Cu2MgCr4S8 [R-3m] by r²SCAN → Curie–Weiss temperature 121 K